Calculated properties

Calculations on MgMn8Si10O30 in P1 with r²SCAN+U yield a field gradient Vzz (Mg) of -2.46 ×10²¹ V/m², a field gradient's asymmetry (Mg) of 0.27, a quadrupole coupling size (Mg) of 11.8 MHz and a highest NQR line (Mg) of 3.50 MHz.
With r²SCAN, we obtain for Y2Pt3Zn in Fmmm a field gradient Vzz (Zn) of 11.3 ×10²¹ V/m², a field gradient's asymmetry (Zn) of 0.30, a quadrupole coupling size (Zn) of 33.3 MHz and a highest NQR line (Zn) of 9.82 MHz.
With r²SCAN, we obtain for Mg6RhSb2 in P-62m a field gradient Vzz (Rh) of 1.93 ×10²¹ V/m², a field gradient's asymmetry (Rh) of 0.00, a field gradient Vzz (Sb) of -4.01 ×10²¹ V/m², a field gradient's asymmetry (Sb) of 0.00, a quadrupole coupling size (Sb) of 52.7 MHz and a highest NQR line (Sb) of 15.8 MHz.
With r²SCAN+rVV10, we obtain for Ba2SiSe4 in Ama2 a field gradient Vzz (Si) of 0.60 ×10²¹ V/m² and a field gradient's asymmetry (Si) of 0.83.